Computed values

Crystal & Symmetry & Case & Method & Remark & Result \\
\hline
BaGd2PtO5 & No. 127 & for T = 600 K & r²SCAN & - & κph ∥ a 1.6 W m-1 K-1; lattice contribution to the b-axis thermal conductivity 1.6 W m-1 K-1; lattice thermal conductivity along the c axis 2.2 W m-1 K-1 \\
Ca3Y3N5 & P-1 & - & r²SCAN & - & elastic stiffness constant C45 7.0 GPa; elastic stiffness constant C46 -0.7 GPa; elastic stiffness constant C56 4.3 GPa \\
SrBiO3 & No. 12 & - & r2SCAN with spin–orbit coupling & The undoped crystal's own electrons and holes change the coefficient by 10 μV/K or more up to 10¹⁸ per cm³ at 600 K and up to 10¹⁹ at 900 K, and the second set's often at heavier doping and lower temperature too. Those values, of which some even have their sign reversed, hang on the gap, and on giving electrons and holes the same relaxation time. r2SCAN usually makes a gap too narrow. HSE06 gives these bands a gap of 0.97 eV & carrier concentration n = p in the undoped material at 300 K 6.8e+14 per cm³; carrier concentration n = p in the undoped material at 600 K 4.1e+17 per cm³; carrier concentration n = p in the undoped material at 900 K 4.6e+18 per cm³ \\
Ni5Ag3 & Cmmm & - & r²SCAN & - & net magnetic moment μ 0.4 μB/atom \\